First-principles data

Within r2SCAN+rVV10, Rb₂AgAs (space group Cmcm) is found to have a unit cell volume (16 atoms) of 512.8 Å³.